Simulation summary

GdHBrF in R-3m by r2SCAN+rVV10 -> layer thickness between outermost nuclei 7.42 Å, layer strain when freed 0.0 %, layer spacing in the crystal 10.59 Å, shortest contact between layers 3.87 Å
TiTe5 in Cm by r2SCAN+rVV10 -> layer thickness between outermost nuclei 3.86 Å, layer spacing in the crystal 6.91 Å, shortest contact between layers 3.98 Å
Sb2S3 in P21/m by r2SCAN+rVV10 -> layer thickness between outermost nuclei 2.95 Å, layer spacing in the crystal 5.54 Å, shortest contact between layers 3.21 Å
TaO2Cl in Cmcm by r2SCAN+rVV10 -> layer thickness between outermost nuclei 6.64 Å, layer spacing in the crystal 9.06 Å, shortest contact between layers 3.59 Å